Simulation summary

## orthorhombic Hg₃Se₂Te [Imm2]
SevenNet-l3i5 (machine-learned potential) results
unit-cell volume (12 atoms): 394.3 Å³
volume per atom: 32.86 Å³

## rhombohedral ReAg₂Br₆ [R3̄]
r²SCAN+rVV10 results
conventional cell volume (hexagonal axes): 724.1 Å³
number of formula units Z: 3

## rhombohedral Cu₂LuLaO₆ [R32]
DFT (r2SCAN) results
unit cell volume (hexagonal axes, Z = 3): 330.2 Å³

## TaMn2 [I4/mmm]
hybrid DFT (HSE06) results
volume of the unit cell: 79.07 Å³
number of atoms in the cell: 6

## Rb2PdS2 [Immm]
optB86b-vdW results
unit-cell volume: 259.2 Å³
number of atoms in the cell: 10

## C12H8AgN5Te3 [C2]
rVV10 results
remark: doubtful: the cell isn't fully relaxed
cell volume: 838.9 Å³
number of formula units Z: 2

## tetragonal PtLaGeN [P4/nmm]
DFT-PBEsol results
volume of the conventional unit cell (Z = 2): 137.6 Å³

## orthorhombic BiCu₂SbS₂Cl₄ [Amm2]
DFT-PBEsol results
cell volume: 418.2 Å³
number of formula units Z: 2
volume per atom: 20.91 Å³

## SrCdSb2 [P4/nmm]
LC-ωPBE results
conventional cell volume: 231.0 Å³
number of formula units Z: 2

## rhombohedral In₅N₄ [R3̄m]
r²SCAN+rVV10 results
unit cell volume (hexagonal axes): 922.3 Å³
number of atoms in the cell: 54

## orthorhombic Sn₄SrBa₃O₁₂ [Pmm2]
DFT-PBE results
volume of the conventional unit cell: 297.3 Å³
number of formula units Z: 1

## trigonal GaCu₂ScO₄ [P312]
PET-OMAD-S (machine-learned potential) results
volume of the unit cell (24 atoms): 281.8 Å³

## monoclinic VTiSi₂C₄ [Pm]
DFT (r2SCAN) results
cell volume V (8 atoms): 90.25 Å³
volume per atom: 11.28 Å³

## tetragonal TaZr₄N₄ [I4/m]
DFT-PBEsol results
cell volume (Z = 2): 228.5 Å³

## hedenbergite (FeCaSi₂O₆)
r²SCAN+U, at 300 K with vibrations results
unit cell volume (Z = 4): 458.8 Å³

## orthorhombic trinickel boride [Pnma]
MACE-MPA-0 (a learned potential that was trained on PBE), at its own relaxed structure and not DFT's results
unit cell volume: 150.6 Å³
number of atoms in the cell: 16

## orthorhombic Sn₃Si₂C₃ [Amm2]
PET-OMAD-S (machine-learned potential) results
unit cell volume (Z = 2): 281.5 Å³

## rhombohedral Ga₃InAs₄ [R3m]
DFT-PBEsol results
volume of the unit cell (hexagonal axes): 576.5 Å³
number of formula units Z: 3

## trigonal CrMgRbI₆ [P312]
PET-OMat-S (machine-learned potential) results
conventional cell volume (9 atoms): 392.7 Å³

## V2Co3Ga3 [Immm]
DFT (LDA) results
conventional cell volume (Z = 2): 182.9 Å³

## monoclinic VTaO₄ [P2₁/c]
PET-OMat-S (machine-learned potential) results
conventional cell volume: 139.0 Å³
number of atoms in the cell: 12

## monoclinic Ac₂Si₂Se₇ [P2₁/c]
DFT (r2SCAN) results
unit cell volume (Z = 4): 1331 Å³

## tetragonal Zn₂Cd₂CuNi [P4mm]
r²SCAN+rVV10 results
unit cell volume (Z = 1): 88.14 Å³

## monoclinic Hg₂Mg₂SeTe₃ [Pm]
SevenNet-0 (machine-learned potential) results
volume of the conventional unit cell: 271.9 Å³
number of atoms in the cell: 8

## Ba3Al2P4 [Pnma]
r²SCAN+rVV10 results
unit cell volume: 972.0 Å³
number of formula units Z: 4

## monoclinic WPdS₂Se₂ [P2/m]
rev-vdW-DF2 results
conventional cell volume: 121.3 Å³
number of atoms in the cell: 6
volume per atom: 20.22 Å³

## monoclinic Ag₅Se₂Cl [C2/m]
DFT-PBEsol results
remark: doubtful: it relaxed to a cell whose proportions differ from the given one's by over 8%
unit cell volume (Z = 2): 322.2 Å³
volume per atom: 20.14 Å³

## TiS2 [P42/mnm]
hybrid DFT (HSE06) results
unit cell volume: 116.6 Å³
number of formula units Z: 2

## NaAlS2 [R3m]
hybrid DFT (HSE06) results
unit-cell volume (hexagonal axes, 12 atoms): 234.0 Å³

## Ta2MoC2 [P4/m]
DFT (r2SCAN) results
cell volume: 620.5 Å³
number of formula units Z: 10

## C36 HfZn2 [P63/mmc]
DFT (r2SCAN) results
unit-cell volume (24 atoms): 386.9 Å³

## Ni3AuInBi [P-6m2]
DFT (LDA) results
unit cell volume (6 atoms): 94.75 Å³
volume per atom: 15.79 Å³